DFT results

Compound & Space group & System & Method & Remark & Result \\
\hline
Se2S & P21 & -3.6% biaxial strain in the (001) plane, other dimensions held & GLLB-SC & doubtful & m$_e$* 0.57 m0 \\
ZrAl$_2$ & P6$_3$/mmc & - & DFT-r2SCAN & - & Zr 4d PDOS per atom integrated over occupied states 3.2; Zr 4d-band center vs. E$_F$ (occupied states) -1.72 eV; Al 3p PDOS per atom integrated over occupied states 2.3; Al 3p-band center vs. E$_F$ (occupied states) -3.72 eV \\
CuAlCOCl$_4$ & P$\bar{1}$ & - & r²SCAN+rVV10 & without LO-TO splitting & maximum zone-center phonon frequency (no LO-TO splitting) 2159 cm^-1 \\
SbSe$_2$ & C2/m & - & PBEsol, with HSE06's band energies & not converged & hole mobility weighted by the density-of-states effective mass to the power 3/2 90 cm²/Vs \\